Computed values

TbV4Fe8 (space group I4/mmm, no. 139); r²SCAN; local magnetic moment on Tb excluding 4f moments -0.29 μ_B; local magnetic moment on V excluding 4f moments -1.38 μ_B